r²SCAN run on Au₂BaCa₂ (Cmc2₁, orthorhombic) finished: formation energy per atom = -0.67 eV per atom
r2SCAN+rVV10 run on B₃O₈Tc (Pna2₁, orthorhombic) finished: formation energy per atom = -2.07 eV per atom
r²SCAN run on As₇Ge₄InRb₂ (Cm, monoclinic) finished: formation energy per atom = -0.30 eV per atom
r2SCAN+U+rVV10 run on FeO₆Sb₂Sc (P2₁/c, monoclinic) finished: formation energy per atom = -2.14 eV per atom
r²SCAN run on Au₄CaMgSc₂ (R3̄m, rhombohedral) finished: formation energy per atom = -0.77 eV per atom
r²SCAN run on CaGe2Zn2 (I4/mmm) finished: formation energy per atom = -0.37 eV per atom
r2SCAN+D3(BJ) run on Ag₂Br₆CsRb (I4̄m2, tetragonal) (remark: doubtful: it includes the strain energy of another functional's geometry) finished: formation energy per atom = -1.24 eV per atom
vdW-DF3-opt2 run on cubic sodium wolframate finished: formation energy per atom = -2.30 eV per atom; vs measured: formation enthalpy -1547 kJ/mol (cubic, 298 K)
r²SCAN run on GeLaPPd (P4/nmm, tetragonal) finished: formation energy per atom = -1.07 eV per atom
r²SCAN run on CoGa₅La (P4/mmm, tetragonal) finished: formation energy per atom = -0.40 eV per atom
r2SCAN+rVV10 run on Se₂SnSr (R3̄m, rhombohedral) finished: formation energy per atom = -1.36 eV per atom
r²SCAN run on La₃Nb₈O₂₄ (C2/m, monoclinic) finished: formation energy per atom = -3.15 eV per atom
r2SCAN+rVV10 run on CaBi2Se4 (Cmcm) finished: formation energy per atom = -0.92 eV per atom
r²SCAN run on Rb2PuSi3O9 (P63/m) finished: formation energy per atom = -2.99 eV per atom
r²SCAN run on MgHg2 (I4/mmm) finished: formation energy per atom = -0.13 eV per atom; vs measured: formation enthalpy -60.5 kJ/mol (298 K, Knudsen effusion mass spectrometry)
r2SCAN+D4 run on sillenite-type bismuth silicon oxide finished: formation energy per atom = -1.52 eV per atom